Simulation summary

At the r2SCAN+U level, PbV₆O₁₁ [Cc] shows a rigidity modulus of 76.8 GPa, a modulus of elasticity of 200 GPa, a Poisson's ratio ν of 0.30, a calculated density of 5.92 g cm⁻³, a modulus of hydrostatic compression of 162 GPa and an elastic anisotropy (universal index) of 0.21. According to r²SCAN, Ca₂NbN₃ [C2/c] (remark: has imaginary modes) has a most negative vibrational frequency of the lattice of -29 cm-1, a highest phonon frequency ω_max of 784 cm-1 and a frequency of the highest longitudinal optical (LO) mode at the Γ point of 784 cm-1. According to r²SCAN, SrMg2Au2Ga2 [R-3m] has a stiffness matrix element C11 of 135 GPa, a stiffness matrix element C12 of 49.8 GPa, a stiffness matrix element C13 of 40.2 GPa, a stiffness matrix element C33 of 67.6 GPa, a stiffness matrix element C44 of 25.4 GPa and a stiffness matrix element C14 of -2.2 GPa. At the r²SCAN level, Li₂AlO(BO₃) [P2₁/c] shows a stiffness matrix element C46 of -2.3 GPa.